r2SCAN+D3(BJ) run on ZnPS₃ (P1̄, triclinic) finished: conventional cell volume = 208.9 Å³, number of atoms in the cell = 10, volume per atom = 20.89 Å³
DFT (r2SCAN) run on CrTe₂ (chromium ditelluride) (Fd3̄m, cubic) finished: volume of the unit cell = 1315 Å³, number of atoms in the cell = 48, volume per atom = 27.40 Å³
DFT (LDA) run on Au₂SiSe₃ (Imm2, orthorhombic) finished: volume of the unit cell (12 atoms) = 282.7 Å³, volume per atom = 23.56 Å³
PET-MAD-S 1.6 (machine-learned potential) run on Pb₂SbCl (P4/mmm, tetragonal) finished: cell volume V = 127.3 Å³, number of formula units Z = 1, volume per atom = 31.83 Å³
DFT (PBEsol) run on Sc₄RuZnGa₂ (R3̄m, rhombohedral) finished: unit cell volume (hexagonal axes, Z = 3) = 418.5 Å³
DFT (r2SCAN) run on Pd₃Te (I4̄, tetragonal) finished: unit cell volume (Z = 8) = 556.8 Å³, volume per atom = 17.40 Å³
DFT (r2SCAN) run on Ge₂Nb₂O₇ (C2/m, monoclinic) finished: volume of the conventional unit cell (22 atoms) = 347.7 Å³, volume per atom = 15.80 Å³
r2SCAN+rVV10 run on Y₂Mn₂Te₅ (Immm, orthorhombic) finished: volume of the unit cell (54 atoms) = 1751 Å³